Calculated properties

formula	symmetry	functional	remark	total magnetic moment [μB per formula unit]
Ce3Ni2Si2N3	I4/mmm	DFT-r2SCAN	-	0.00
YNiZn intermetallic	P63/mmc	DFT-r2SCAN	-	0.00
NbSiAs	P4/nmm	r²SCAN+rVV10	-	0.00
KSbF6	P312	DFT-HSE06	-	0.00
Ni5Pd2 intermetallic	Ibam	DFT-r2SCAN	-	4.53
Cs2Pd3US6	Fmmm	r²SCAN+rVV10	-	2.00
AgCdF4 (silver cadmium fluoride)	I4/mcm	DFT-r2SCAN	-	0.00
KMgZnSbTe	Pnma	HSE06+D3	-	0.00
Ca7PbPt24O48 (calcium lead platinum oxide)	Cmmm	DFT-r2SCAN	-	0.00
Ac3HfAs5 (actinium hafnium arsenide)	P63/m	DFT-r2SCAN	-	0.00
Sc3Pd3SbAs2	P-62m	DFT-r2SCAN	-	0.00
Cu2SiO3	P6/mmm	DFT-HSE06	-	0.00
La2PBr2	R-3m	r²SCAN+rVV10	-	0.00
MoTeS4	P2/m	DFT-r2SCAN	another spin order may be lower	2.00
Ba3MgSi2O8	P-3	DFT-r2SCAN	-	0.00
ZrTiWS7 (zirconium titanium tungsten sulfide)	Pmma	r²SCAN+rVV10	-	0.00
MgAlGe (magnesium aluminum germanide)	Pnma	DFT-r2SCAN	-	0.00
Ag3Co2F10	P-1	DFT-r2SCAN	the magnetic order is undecided	0.00
CoCrAs2 (cobalt chromium arsenide)	Pmn21	DFT-r2SCAN	-	3.07
Ru3Ir2Co2 intermetallic	R-3m	DFT-PBEsol	another spin order may be lower	2.88
Ti4CrC2N3	I4mm	DFT-PBEsol	not the ground state	0.84
RuAu6Al intermetallic	P4/mmm	DFT-r2SCAN	-	0.00
SrLa5Te8 (strontium lanthanum telluride)	I-4	r²SCAN+rVV10	-	0.00
GaPV2O8	C2/m	WC	another spin order may be lower	2.00